Computed values

[DFT-PBEsol] L12 ScGa3 in Pm-3m, -2.25% biaxial strain in the (111) plane, other dimensions held: DOS near EF (about ±0.2 eV) = 0.414 states/eV per atom, Drude plasma energy ħω_p averaged over directions = 6.852 eV, ωp (basal plane) = 6.775 eV, c-axis Drude plasma frequency = 7.004 eV, (ρλ)_avg over directions = 9.620 10⁻¹⁶ Ω m², in-plane ρ0 × λ (⊥ c) = 9.946 10⁻¹⁶ Ω m²
[PW91] Mn3ZnO4 in R-3m: DOS near EF (about ±0.2 eV) = 0.419 states/eV per atom, spin polarisation of the electronic states near the Fermi level = 56.72 %, largest atomic spin magnetic moment = 4.153 μB
[RPBE] tetragonal BaSi4 in No. 139, constrained to the BaAl4 lattice (remark: doubtful): DOS near EF (about ±0.2 eV) = 0.394 states/eV per atom
[SCAN] rhombohedral Al4N3As in No. 160: DOS near EF (about ±0.2 eV) = 0.099 states/eV per atom
[DFT (r2SCAN)] cubic Ru3Al in No. 225, constrained to the Cu3Al lattice: DOS near EF (about ±0.2 eV) = 0.654 states/eV per atom, average electron speed at the Fermi level = 3.038 10⁵ m/s, spin polarisation of the electronic states near the Fermi level = -14.89 %, largest atomic spin magnetic moment = 0.943 μB
[DFT-PBEsol] hexagonal SiC in No. 187: DOS near EF (about ±0.2 eV) = 0.289 states/eV per atom, average electron speed at the Fermi level = 10.82 10⁵ m/s, energy difference ΔE with respect to the zincblende phase = 1236 meV/atom
[DFT-PBEsol] hexagonal TaNb2CN2 in No. 187: DOS near EF (about ±0.2 eV) = 0.405 states/eV per atom, Voigt–Reuss–Hill shear modulus = 206.4 GPa, aggregate Young's modulus Y (VRH) = 511.2 GPa, elastic constant C11 = 587.9 GPa, elastic constant C12 = 207.2 GPa, elastic constant C13 = 132.8 GPa
[DFT (r2SCAN)] hexagonal MoReS4 in No. 187: DOS near EF (about ±0.2 eV) = 0.397 states/eV per atom, spin polarisation of the electronic states near the Fermi level = 61.88 %, largest atomic spin magnetic moment = 0.771 μB
[DFT (r2SCAN)] orthorhombic TaVN2 in No. 44 (remark: doubtful): DOS near EF (about ±0.2 eV) = 0.065 states/eV per atom
[DFT-PBEsol] hcp Os, 2.5 GPa: DOS near EF (about ±0.2 eV) = 0.577 states/eV per atom, average electron speed at the Fermi level = 8.117 10⁵ m/s
[DFT (r2SCAN)] TaGa3 in I4/mmm: DOS near EF (about ±0.2 eV) = 0.158 states/eV per atom, average electron speed at the Fermi level = 3.870 10⁵ m/s, Drude plasma energy ħω_p averaged over directions = 2.462 eV, c-axis Drude plasma frequency = 2.431 eV, (ρλ)_avg over directions = 43.20 10⁻¹⁶ Ω m², in-plane ρ0 × λ (⊥ c) = 46.91 10⁻¹⁶ Ω m²
[DFT-PBEsol] purple gold (AuAl2): DOS near EF (about ±0.2 eV) = 0.300 states/eV per atom, average electron speed at the Fermi level = 11.03 10⁵ m/s, Voigt–Reuss–Hill shear modulus = 41.40 GPa, aggregate Young's modulus Y (VRH) = 110.9 GPa, elastic constant C11 = 153.4 GPa, elastic constant C12 = 95.66 GPa
[DFT (r2SCAN)] tetragonal LuNiBC in No. 129: DOS near EF (about ±0.2 eV) = 0.171 states/eV per atom
[LDA (VWN)] niccolite (NiAs), biaxially strained by +2% in the (11-20) plane: DOS near EF (about ±0.2 eV) = 0.547 states/eV per atom, average electron speed at the Fermi level = 5.909 10⁵ m/s
[PBE+D3] tetragonal RbO2 in No. 139: DOS near EF (about ±0.2 eV) = 2.049 states/eV per atom, average electron speed at the Fermi level = 0.898 10⁵ m/s, Voigt–Reuss–Hill shear modulus = 7.15 GPa, aggregate Young's modulus Y (VRH) = 18.97 GPa, elastic constant C11 = 28.75 GPa, elastic constant C12 = 20.00 GPa
[AM05] Ta2RuCu in I4/mmm: DOS near EF (about ±0.2 eV) = 0.706 states/eV per atom, average electron speed at the Fermi level = 4.764 10⁵ m/s
[DFT (r2SCAN)] Ca3Al2Si2 in Immm: DOS near EF (about ±0.2 eV) = 0.248 states/eV per atom
[PBE+D3(BJ)] body-centered cubic Sr: DOS near EF (about ±0.2 eV) = 1.166 states/eV per atom, average electron speed at the Fermi level = 2.856 10⁵ m/s, Drude plasma energy ħω_p averaged over directions = 2.574 eV, (ρλ)_avg over directions = 30.13 10⁻¹⁶ Ω m²
[DFT-PBE] monoclinic Sr2LaTaAs4 in No. 12: DOS near EF (about ±0.2 eV) = 0.206 states/eV per atom
[AM05] rhombohedral Ti4HfCN4 in No. 160, biaxially strained by -1.5% in the (0001) plane: DOS near EF (about ±0.2 eV) = 0.342 states/eV per atom
[rev-vdW-DF2] trigonal Ru2Pt in No. 164: DOS near EF (about ±0.2 eV) = 1.056 states/eV per atom, average electron speed at the Fermi level = 5.125 10⁵ m/s, Drude plasma energy ħω_p averaged over directions = 7.963 eV, ωp (basal plane) = 8.748 eV, c-axis Drude plasma frequency = 6.098 eV, (ρλ)_avg over directions = 4.720 10⁻¹⁶ Ω m²
[DFT-PBEsol] hexagonal close-packed Zn, +4.5% (11-20) biaxial strain, out-of-plane dimension fixed: DOS near EF (about ±0.2 eV) = 0.234 states/eV per atom, average electron speed at the Fermi level = 13.10 10⁵ m/s, Drude plasma energy ħω_p averaged over directions = 8.998 eV, (ρλ)_avg over directions = 9.079 10⁻¹⁶ Ω m², average in-plane normal stress (+ tensile, − compressive) = 7.138 GPa; vs experiment: unstrained Zn (P63/mmc): plasma energy 10 eV
[DFT-PBE] hexagonal Pd2Si: DOS near EF (about ±0.2 eV) = 0.222 states/eV per atom
[DFT-PBEsol] trigonal InBP2 in No. 156: DOS near EF (about ±0.2 eV) = 0.142 states/eV per atom, Voigt–Reuss–Hill shear modulus = 42.83 GPa, aggregate Young's modulus Y (VRH) = 110.5 GPa, elastic constant C11 = 123.2 GPa, elastic constant C12 = 53.24 GPa, elastic constant C13 = 54.51 GPa